AcBiTe (I4/mmm, No. 139) | r²SCAN | ρ: 8.73 g/cm^3 | formation energy ΔEcp relative to the most competing phases: -75 meV per atom | E_coh per atom: 4.13 eV/atom | Fermi-level density of states: 0.10 per eV per atom
Cs2KBiBr6 (P-1, No. 2) | r²SCAN+rVV10 | ρ: 4.15 g/cm^3 | E_coh per atom: 2.98 eV/atom
Li3ZnGa2 (I4_1/amd, No. 141) | r²SCAN | ρ: 4.36 g/cm^3 | formation energy ΔEcp relative to the most competing phases: -4 meV per atom | E_coh per atom: 2.34 eV/atom | Fermi-level density of states: 0.18 per eV per atom
CaGd2CBr3 (I4_122, No. 98) | r²SCAN+rVV10 | ρ: 5.85 g/cm^3 | formation energy ΔEcp relative to the most competing phases: 116 meV per atom | E_coh per atom: 4.81 eV/atom | Fermi-level density of states: 0.18 per eV per atom
ferrous molybdate (P2/c, No. 13) | r²SCAN | ρ: 4.96 g/cm^3 | formation energy ΔEcp relative to the most competing phases: 57 meV per atom | E_coh per atom: 5.49 eV/atom | Fermi-level density of states: 0.26 per eV per atom [observed: FeMoO4 (β (MnMoO4 type, monoclinic), C2/m): density 4.368 g/cm³ (X-ray density)]
Nd4Cu3ReO12 (Pmmn, No. 59) | r²SCAN | ρ: 6.59 g/cm^3 | formation energy ΔEcp relative to the most competing phases: 59 meV per atom | Fermi-level density of states: 0.13 per eV per atom
Ti3ZnB4 (Pmmm, No. 47) | r²SCAN | ρ: 5.17 g/cm^3 | formation energy ΔEcp relative to the most competing phases: 14 meV per atom | E_coh per atom: 5.93 eV/atom | Fermi-level density of states: 0.18 per eV per atom
CaLaScO4 (Cmc2_1, No. 36) | PBE | ρ: 4.75 g/cm^3 | formation energy ΔEcp relative to the most competing phases: 80 meV per atom | E_coh per atom: 6.52 eV/atom
Mn3NiZnGa (P3m1, No. 156) | r²SCAN | ρ: 7.25 g/cm^3 | formation energy ΔEcp relative to the most competing phases: 26 meV per atom | E_coh per atom: 3.31 eV/atom | Fermi-level density of states: 0.34 per eV per atom
Si3H3OBr7·H2O (P1, No. 1) | r²SCAN+D4 | ρ: 2.76 g/cm^3
SrGa2As2 (P2/m, No. 10) | r²SCAN | ρ: 5.13 g/cm^3 | formation energy ΔEcp relative to the most competing phases: -21 meV per atom | E_coh per atom: 3.43 eV/atom [observed: density 5.175 g/cm³ (monoclinic, 200 K, X-ray density)]
KTcO2F (P4/mmm) | r²SCAN | ρ: 4.85 g/cm^3 | formation energy ΔEcp relative to the most competing phases: 162 meV per atom | E_coh per atom: 4.74 eV/atom | Fermi-level density of states: 0.21 per eV per atom